Calculated properties

1. Fe₂GeO₄ [No. 88]: r2SCAN+U shear modulus G 64.6 GPa, Young's modulus E 174 GPa, Poisson's ratio 0.34, D_calc 5.50 g/cc, modulus of hydrostatic compression 186 GPa, universal anisotropy index A^U 0.06; vs measured: Fe2GeO4 (Fd-3m): bulk modulus 196 GPa; Fe2GeO4 (spinel, Fd-3m): density 5.51 g/cm³ (calculated from cell)
2. CaPdSn [No. 62]: DFT-r2SCAN shear modulus G 26.2 GPa, Young's modulus E 70.3 GPa, Poisson's ratio 0.34, D_calc 6.48 g/cc, modulus of hydrostatic compression 72.0 GPa, universal anisotropy index A^U 0.66
3. CrGeNO [No. 26]: DFT-r2SCAN shear modulus G 44.9 GPa, Young's modulus E 99.1 GPa, Poisson's ratio 0.10, D_calc 4.73 g/cc, modulus of hydrostatic compression 33.2 GPa, universal anisotropy index A^U 3.1
4. VCr [Pm-3m]: DFT-r2SCAN shear modulus G 68 GPa, Young's modulus E 174 GPa
5. NaZn13-type Cu₁₃La: DFT-r2SCAN shear modulus G 42.1 GPa, Young's modulus E 114 GPa, Poisson's ratio 0.35, D_calc 8.48 g/cc, modulus of hydrostatic compression 131 GPa, universal anisotropy index A^U 0.05
6. BiSn5Te4 [I4/mmm]: r2SCAN+rVV10 shear modulus G 26.9 GPa, Young's modulus E 67.9 GPa, Poisson's ratio 0.26, D_calc 6.94 g/cc, modulus of hydrostatic compression 47.8 GPa, universal anisotropy index A^U 2.9
7. BaGeRuZn₂ [No. 123]: DFT-r2SCAN shear modulus G 37.6 GPa, Young's modulus E 97.3 GPa, Poisson's ratio 0.29, D_calc 6.46 g/cc, modulus of hydrostatic compression 77.8 GPa, universal anisotropy index A^U 4.6
8. ordered In₀.₅GaAl₀.₅S₃ [No. 15]: DFT-r2SCAN shear modulus G 35.3 GPa, Young's modulus E 91.7 GPa, Poisson's ratio 0.30, D_calc 3.86 g/cc, modulus of hydrostatic compression 75.3 GPa, universal anisotropy index A^U 1.2
9. Mn4IrAl [Amm2]: DFT-r2SCAN shear modulus G 66 GPa, Young's modulus E 166 GPa
10. Ba2Pd(PO4)2 [C2/m]: DFT-r2SCAN shear modulus G 25 GPa, Young's modulus E 67 GPa
11. ordered Hf₀.₅Zr₀.₅Ga [No. 38]: DFT-r2SCAN shear modulus G 80.3 GPa, Young's modulus E 199 GPa, Poisson's ratio 0.24, D_calc 9.01 g/cc, modulus of hydrostatic compression 127 GPa, universal anisotropy index A^U 0.85
12. AuF₅Mg [No. 2]: DFT-r2SCAN shear modulus G 22.4 GPa, Young's modulus E 56.3 GPa, Poisson's ratio 0.26, D_calc 5.50 g/cc, modulus of hydrostatic compression 32.5 GPa, universal anisotropy index A^U 5.4
13. K₂P₂S₇Sc [No. 2]: r2SCAN+rVV10 shear modulus G 11.3 GPa, Young's modulus E 29.5 GPa, Poisson's ratio 0.30, D_calc 2.30 g/cc, modulus of hydrostatic compression 24.0 GPa, universal anisotropy index A^U 2.2
14. InSnY [No. 63]: DFT-r2SCAN shear modulus G 34.8 GPa, Young's modulus E 87.6 GPa, Poisson's ratio 0.26, D_calc 6.85 g/cc, modulus of hydrostatic compression 59.4 GPa, universal anisotropy index A^U 0.95
15. Sr2CaNbO6 [P21/c]: DFT-r2SCAN shear modulus G 54.8 GPa, Young's modulus E 142 GPa, Poisson's ratio 0.29, D_calc 4.68 g/cc, modulus of hydrostatic compression 115 GPa, universal anisotropy index A^U 0.17
16. F₅Ni₂ [No. 15]: r2SCAN+U shear modulus G 25 GPa, Young's modulus E 69 GPa
17. BaGa₅Ni₂ [No. 71]: DFT-r2SCAN shear modulus G 48.6 GPa, Young's modulus E 118 GPa, Poisson's ratio 0.22, D_calc 6.89 g/cc, modulus of hydrostatic compression 66.7 GPa, universal anisotropy index A^U 0.32
18. Mo₄NiTa₅ [No. 123]: DFT-r2SCAN shear modulus G 76.7 GPa, Young's modulus E 207 GPa, Poisson's ratio 0.35, D_calc 13.8 g/cc, modulus of hydrostatic compression 233 GPa, universal anisotropy index A^U 0.58
19. AuCo₂Zn₃ [No. 65]: DFT-r2SCAN shear modulus G 54.6 GPa, Young's modulus E 145 GPa, Poisson's ratio 0.33, D_calc 10.6 g/cc, modulus of hydrostatic compression 144 GPa, universal anisotropy index A^U 1.2
20. Ga₄Ge₃Sr₂Zn [No. 115]: DFT-r2SCAN shear modulus G 25.0 GPa, Young's modulus E 65.6 GPa, Poisson's ratio 0.31, D_calc 5.72 g/cc, modulus of hydrostatic compression 57.9 GPa, universal anisotropy index A^U 1.7
21. AgCu₃Pd₂ [No. 123]: DFT-r2SCAN shear modulus G 43.4 GPa, Young's modulus E 119 GPa, Poisson's ratio 0.37, D_calc 10.4 g/cc, modulus of hydrostatic compression 155 GPa, universal anisotropy index A^U 7.9
22. Au₂CaMg₂Zn₂ [No. 166]: DFT-r2SCAN shear modulus G 26.3 GPa, Young's modulus E 69.0 GPa, Poisson's ratio 0.31, D_calc 7.16 g/cc, modulus of hydrostatic compression 55.7 GPa, universal anisotropy index A^U 0.52
23. La₂S₄SrY [No. 10]: DFT-r2SCAN shear modulus G 45.1 GPa, Young's modulus E 114 GPa, Poisson's ratio 0.26, D_calc 4.90 g/cc, modulus of hydrostatic compression 78.3 GPa, universal anisotropy index A^U 1.5
24. Eu2Mn5Al12 [R-3m]: DFT-r2SCAN shear modulus G 61.1 GPa, Young's modulus E 147 GPa, Poisson's ratio 0.20, D_calc 4.67 g/cc, modulus of hydrostatic compression 81.2 GPa, universal anisotropy index A^U 0.02